{"compound": "manganese difluoride", "space_group": "I4/mcm", "method": "DFT-PBE", "total spin moment [μB/formula unit]": 0.00}
{"compound": "CsP2", "space_group": "P2_1/m", "method": "DFT-r2SCAN", "magnetic moment per formula unit [μB]": 0.00}
{"compound": "SiC", "space_group": "Pbam", "method": "DFT-PBE", "net magnetic moment [μB per formula unit]": 0.00}
{"compound": "GaRhSb8Zn6", "space_group": "P1", "method": "r²SCAN+rVV10", "total magnetic moment [μB per formula unit]": 0.00}
{"compound": "F6KMg2Rb", "space_group": "Fm-3m", "method": "DFT-r2SCAN", "total magnetic moment [μB per formula unit]": 0.00}
{"compound": "EuPd5", "space_group": "P6/mmm", "method": "PBEsol+SOC", "remark": "another spin order may be lower", "total spin moment [μB per formula unit]": 6.44}
{"compound": "Cr2NiPd6", "space_group": "Fmmm", "method": "DFT-PBEsol", "remark": "not the ground state", "net moment [μB/formula unit]": 5.11}
{"compound": "Hf2O8VY", "space_group": "I-42m", "method": "DFT-r2SCAN", "magnetic moment per formula unit [μB]": 0.00}
{"compound": "LiPt2Be", "space_group": "Fm-3m", "method": "DFT-r2SCAN", "net magnetic moment [μB per formula unit]": 0.00}
{"compound": "Cs4KGdS4", "space_group": "I-4", "method": "DFT-PBE", "net moment [μB/formula unit]": 7.0}
{"compound": "Cl6CrV", "space_group": "R-3", "method": "DFT-PBE", "magnetic moment per formula unit [μB]": 5.00}
{"compound": "Hf3Tc2Tl", "space_group": "P4/mmm", "method": "DFT-r2SCAN", "total magnetic moment per formula unit [μB]": 0.00}
{"compound": "B2EuK3O6", "space_group": "Pnnm", "method": "DFT-r2SCAN", "total magnetic moment per formula unit [μB]": 6.0}
{"compound": "La2Te", "space_group": "R-3m", "method": "r²SCAN+rVV10", "magnetic moment per formula unit [μB]": 0.00}
{"compound": "Ag3Cl2F6Ge", "space_group": "C2/m", "method": "DFT-r2SCAN", "net magnetic moment [μB per formula unit]": 0.92}
{"compound": "Cl6ScZr", "space_group": "Pmma", "method": "r²SCAN+rVV10", "remark": "the magnetic order is undecided", "magnetic moment [μB/formula unit]": 0.11}
{"compound": "FeNiPt2", "space_group": "P4/mmm", "method": "r²SCAN+SOC", "magnetic moment per formula unit [μB]": 5.07}
{"compound": "AgCsO2", "space_group": "Cmcm", "method": "r²SCAN+rVV10", "magnetic moment [μB per formula unit]": 0.00}
{"compound": "Ba2InO6Pu", "space_group": "P-1", "method": "DFT-r2SCAN", "magnetic moment per formula unit [μB]": 3.0}
{"compound": "MoO6V3", "space_group": "R3", "method": "r²SCANh", "magnetic moment [μB/formula unit]": 0.00}
{"compound": "Mn3Te8W", "space_group": "R-3m", "method": "N12-SX", "remark": "another spin order may be lower", "total spin moment per formula unit [μB]": 9.45}
{"compound": "BaLaPd2Sb2", "space_group": "P-3m1", "method": "r²SCAN+rVV10", "total magnetic moment [μB per formula unit]": 0.00}
{"compound": "CdCu3S5Sb", "space_group": "Pmn2_1", "method": "r²SCAN+rVV10", "net magnetic moment [μB/formula unit]": 0.00}
{"compound": "SrSc2S4", "space_group": "Pnma", "method": "r²SCAN+rVV10", "total spin moment [μB per formula unit]": 0.00}
{"compound": "Rb2PdTe", "space_group": "Cmcm", "method": "DFT-HSE06", "total spin moment [μB per formula unit]": 0.00}
{"compound": "CoHMn2O6", "space_group": "Pmn2_1", "method": "r²SCAN+U", "total magnetic moment per formula unit [μB]": 0.00}
{"compound": "Fe2O4Sr", "space_group": "Cmcm", "method": "DFT-r2SCAN", "total spin moment [μB/formula unit]": 0.00}
{"compound": "NiO4Y2", "space_group": "I4/mmm", "method": "DFT-r2SCAN", "magnetic moment [μB per formula unit]": 0.00}
{"compound": "C6GeLa2Zn", "space_group": "P-6m2", "method": "DFT-PBEsol", "total spin moment [μB per formula unit]": 0.00}
{"compound": "AtGdTe", "space_group": "Pmmn", "method": "r²SCAN+rVV10", "net magnetic moment per f.u. [Bohr magnetons]": 0.00}
{"compound": "C3Mn4O", "space_group": "R-3m", "method": "vdW-DF-C09", "remark": "another spin order may be lower", "total magnetic moment per formula unit [μB]": 9.74}
{"compound": "BeCdTe2", "space_group": "I-42d", "method": "r²SCAN+rVV10", "magnetic moment [μB per formula unit]": 0.00}